With r2SCAN+rVV10, we obtain for NbS2 (space group P63/mmc) a cell volume V of 232.4 Å³, a number of atoms in the cell of 12 and a volume per atom of 19.37 Å³.
Calculations on orthorhombic Ba$_3$Sr$_5$ (space group Cmmm, #65) with r²SCAN yield a volume of the unit cell of 951.2 Å³, a number of formula units Z of 2 and a volume per atom of 59.45 Å³.
Calculations on hexagonal Y$_3$Sc$_3$ReTe$_2$ (space group P-62m, #189) with r²SCAN yield a unit cell volume (9 atoms) of 224.0 Å³.
Calculations on cubic Cd$_2$Ge (space group Fm-3m, #225) with GGA-PBEsol yield a volume of the conventional unit cell (Z = 4) of 271.9 Å³ and a volume per atom of 22.66 Å³.
With PET-MAD-S 1.6 (machine-learned potential), we obtain for monoclinic ZrWC (space group Pm, #6) a conventional cell volume (Z = 4) of 160.1 Å³.
With r2SCAN+rVV10, we obtain for double perovskite Cs$_2$LiGdCl$_6$ a unit cell volume (Z = 4) of 1135 Å³.
Calculations on Ag2CuSbTe4 (space group I-42m) with r²SCAN yield a unit cell volume of 501.1 Å³ and a number of formula units Z of 2.
Calculations on orthorhombic BaLa$_2$In$_2$Se$_7$ (space group Pbam, #55) with r2SCAN+D4 yield a cell volume V of 665.8 Å³, a number of formula units Z of 2 and a volume per atom of 27.74 Å³.
With r2SCAN0, we obtain for monoclinic K$_2$CuIn$_3$Se$_6$ (space group C2/c, #15) a unit cell volume of 2807 Å³ and a number of formula units Z of 8.
With r2SCAN+rVV10, we obtain for monoclinic Mg$_2$CdSe$_3$ (space group Cc, #9) a volume of the conventional unit cell of 642.5 Å³, a number of formula units Z of 4 and a volume per atom of 26.77 Å³.
Calculations on tetragonal Cs$_2$SnI$_2$Cl$_2$ (space group I4/mmm, #139) with r²SCAN yield a cell volume V (Z = 2) of 603.3 Å³ and a volume per atom of 43.09 Å³.
Calculations on orthorhombic hafnium silicate (space group Cmmm, #65) with SevenNet-0 (machine-learned potential) yield a cell volume (Z = 2) of 123.5 Å³ and a volume per atom of 10.29 Å³.
Calculations on AgInSe2 (space group Pna21) with r²SCAN yield a unit cell volume (16 atoms) of 449.7 Å³.
Calculations on Nb12NiSi5 (space group I422) with r²SCAN yield a conventional cell volume of 582.5 Å³ and a number of formula units Z of 2.
Calculations on Sn5As6 (space group R-3m) with r²SCAN yield a cell volume (hexagonal axes, 33 atoms) of 798.6 Å³.
With r²SCAN, we obtain for Ag2Cd2Te3 (space group R-3m) a cell volume (hexagonal axes) of 652.9 Å³ and a number of atoms in the cell of 21.
Calculations on C6H8Al2O4 (space group P-1) with SevenNet-l3i5+D3(BJ) (machine-learned potential) yield a unit cell volume of 190.6 Å³ and a number of atoms in the cell of 20.
With GGA-PBEsol, we obtain for monoclinic Ba$_4$SnGeBi$_4$ (space group Cm, #8) a volume of the conventional unit cell (20 atoms) of 742.5 Å³ and a volume per atom of 37.12 Å³.
With PET-MAD-S 1.6 (machine-learned potential), we obtain for orthorhombic titanium digermanide (space group Immm, #71) (remark: doubtful: it relaxed to a cell whose proportions differ from the given one's by over 8%) a cell volume of 95.13 Å³ and a number of formula units Z of 2.
Calculations on monoclinic Ru$_3$Te$_5$Se (space group Cm, #8) with r²SCAN yield a volume of the unit cell (18 atoms) of 417.9 Å³ and a volume per atom of 23.22 Å³.
Calculations on rhombohedral CsTl$_4$I$_5$ (space group R-3m, #166) with r2SCAN+rVV10 yield a unit cell volume (hexagonal axes) of 1163 Å³ and a number of formula units Z of 3.
Calculations on hexagonal silicon pyrophosphate (space group P6$_3$/m, #176) with r2SCAN+rVV10 yield a unit cell volume of 228.4 Å³, a number of atoms in the cell of 20 and a volume per atom of 11.42 Å³.
With PBE+D3(BJ), we obtain for trigonal ReSSe (space group P-3m1, #164) a conventional cell volume (Z = 2) of 107.0 Å³.
With r2SCAN+U, we obtain for rhombohedral AgNi$_2$IO$_6$ (space group R3, #146) a cell volume V (hexagonal axes) of 346.8 Å³, a number of atoms in the cell of 30 and a volume per atom of 11.56 Å³.
With GGA-PBE, we obtain for tetragonal LuCo$_9$Ge$_2$ (space group I4$_1$/amd, #141) a unit cell volume of 602.4 Å³, a number of formula units Z of 4 and a volume per atom of 12.55 Å³.
With PET-OMat-S (machine-learned potential), we obtain for Si2CGe (space group Fmm2) a cell volume V (Z = 4) of 266.6 Å³.
Calculations on orthorhombic MnAlF$_5$ (space group Immm, #71) with WC yield a unit cell volume of 172.0 Å³, a number of atoms in the cell of 14 and a volume per atom of 12.29 Å³.
Calculations on Sc3PtZn2 (space group P-3m1) with GGA-PBEsol yield a unit-cell volume of 105.9 Å³ and a number of atoms in the cell of 6.
Calculations on monoclinic lithium carbonate with rVV10 yield a conventional cell volume (Z = 4) of 233.5 Å³.
Calculations on KNa3Te2 (space group P-4m2) with r²SCAN yield a unit-cell volume of 213.6 Å³ and a number of formula units Z of 1.
Calculations on monoclinic Mg$_6$ZnGa$_2$ (space group C2/m, #12) with r²SCAN yield a volume of the unit cell of 351.9 Å³ and a number of atoms in the cell of 18.
With GGA-PBEsol, we obtain for tetragonal Y$_2$CuO$_4$ (space group I4/mmm, #139) a conventional cell volume (Z = 2) of 169.0 Å³ and a volume per atom of 12.07 Å³.